1. NiSi2Sb [R-3m]: r²SCAN+rVV10 unit cell volume (hexagonal axes, Z = 24) 1737 Å³
2. HfZr3Pd2 [P4mm]: PBEsol unit cell volume (6 atoms) 115.6 Å³
3. KO₆ScZr₂ [Amm2, No. 38]: PBEsol unit cell volume 276.9 Å³, number of atoms in the cell 20
4. Co₂Fe₄MnPd [I4/mmm, No. 139]: r²SCAN unit cell volume 198.2 Å³, number of formula units Z 2
5. AgBiBr₆Cs₂ [Fm3̄m, No. 225]: PET-MAD-S 1.6 (machine-learned potential) unit cell volume (Z = 4) 1456 Å³, volume per atom 36.39 Å³
6. Br₂Ge₃Se₂ [P2₁, No. 4]: r²SCAN unit cell volume 406.1 Å³, number of atoms in the cell 14
7. Mg₃S₂Se₂Zn [Cm, No. 8]: PBE unit cell volume 386.4 Å³, number of formula units Z 2, volume per atom 24.15 Å³
8. AsMgSbSi [I2₁2₁2₁, No. 24]: ωB97X unit cell volume 425.8 Å³, number of atoms in the cell 16
9. AlBSb2 [R3m]: PET-MAD-S 1.6 (machine-learned potential) unit cell volume (hexagonal axes, 24 atoms) 565.4 Å³
10. CaGe₂NiSn [I4mm, No. 107]: PBEsol unit cell volume 196.8 Å³, number of atoms in the cell 10
11. CuInNbNi [F4̄3m, No. 216]: HSE06 unit cell volume 237.7 Å³, number of formula units Z 4
12. MgZrSnO4 [P21/c]: r²SCAN+rVV10 unit cell volume (Z = 8) 753.2 Å³
13. famatinite Cu₃S₄Sb: PBE unit cell volume (16 atoms) 320.3 Å³
14. VTiSi2 [Cmmm]: PET-OMAD-S (machine-learned potential) unit cell volume 107.1 Å³, number of atoms in the cell 8
15. Ba5Bi6TeCl30 [C2]: HSEsol unit cell volume (84 atoms) 2717 Å³
16. Al₈CaZr [C2/m, No. 12]: PBEsol unit cell volume (Z = 2) 379.1 Å³
17. ZrTiO4 [I41/a]: rigid-ion Morse (force field) unit cell volume 263.0 Å³, number of atoms in the cell 24
18. PdPb3Bi2 [I4/mcm]: optB86b-vdW unit cell volume 1370 Å³, number of formula units Z 8, volume per atom 28.55 Å³
19. C₈Cl₄Mo₂NO₂ [Cmmm, No. 65]: r²SCAN+rVV10 unit cell volume 955.4 Å³, number of atoms in the cell 68, volume per atom 14.05 Å³
20. MoRh [P4/mmm]: PET-OMAD-S (machine-learned potential) unit cell volume (Z = 1) 28.47 Å³
21. Co₂RuSi₂ [Fmmm, No. 69]: LDA unit cell volume 235.7 Å³, number of formula units Z 4, volume per atom 11.79 Å³
22. Pt₂S₂SeTe [C2/m, No. 12]: r²SCAN+D3(BJ) unit cell volume 522.6 Å³, number of atoms in the cell 24, volume per atom 21.77 Å³
23. Ag2HgSiSTe3 [Cm]: PBEsol unit cell volume 450.2 Å³, number of atoms in the cell 16, volume per atom 28.14 Å³
24. AlLa₂O₆Y [R3̄, No. 148]: r²SCAN unit cell volume (hexagonal axes) 391.8 Å³, number of atoms in the cell 30